DFT results

Crystal & Space group & System & Theory & Result \\
\hline
ordered LaIr$_{2}$Sn$_{1.5}$Ge$_{0.5}$ & #115 & neutral Ir interstitial, calculated in a cell of 30 atoms & vdW-DF-cx & density of states within about 0.4 eV of the Fermi energy 0.522 states/eV per atom \\
CuFeI2Cl2 & P1 & - & r2SCAN+U+rVV10 & conduction-band density-of-states effective mass 11 m0; 300 K effective density of conduction-band states N$_{C}$ 8.9e+20 cm^-3; spacing of the two lowest conduction bands in the spin channel of the CBM 0.16 eV; hole effective mass m$_{h}$* 4.4 m0; DOS effective mass m*$_{DOS}$ (holes) 4.0 m0; valence-band effective DOS at room temperature 2e+20 cm^-3 \\
Zr$_{4}$NbN$_{4}$ & #87 & lattice parameters set to Ti$_{4}$NbN$_{4}$ values & DFT (LDA) & calculated band-gap energy 0.0 eV \\
Ni9Sn2Te & P4/mmm & - & DFT (r2SCAN) & tellurium 5s occupation number per atom 1.7; occupied Te 5s band center relative to the Fermi level -13.69 eV; tellurium 5p occupation number per atom 4.1; occupied Te 5p band center relative to the Fermi level -6.39 eV \\
ordered ZnIn$_{0.5}$Al$_{1.5}$Se$_{4}$ & #1 & - & r2SCAN+rVV10 & bulk modulus 42 GPa \\
InGaTeO$_{6}$ & #163 & - & DFT (r2SCAN) & u$_{rms}$,∥c(In, 298 K) 0.060 Å; In RMS displacement ⊥ c at 298 K 0.063 Å; u$_{rms}$,∥c(Ga, 298 K) 0.076 Å; Ga RMS displacement ⊥ c at 298 K 0.057 Å; u$_{rms}$,∥c(Te, 298 K) 0.058 Å; Te RMS displacement ⊥ c at 298 K 0.050 Å \\
ZrPtSi & #62 & +2.4% strain applied along the [100] axis & MACE-MPA-0 (machine-learned potential) & E$_{strained}$ − E$_{unstrained}$ 5.565 meV per atom; uniaxial stress (tension positive) 4.417 GPa \\
Ba$_{2}$PdCuAl$_{4}$ & #38 & - & DFT (r2SCAN) & ε$_{2}$ at 3 eV excluding the intraband (Drude) term 10; ε$_{2}$ at 5 eV excluding the intraband (Drude) term 5.2 \\